Crystal & Space group & Method & Superconducting temperature at other mu star (0.10) [K] & Superconducting temperature at other mu star (0.16) [K] \\
\hline
D019 LaAl$_{3}$ & - & r²SCAN & 0.00 & 0.00 \\
Nb$_{15}$Ru & Pm-3m, no. 221 & r²SCAN & 13 & 8.7 \\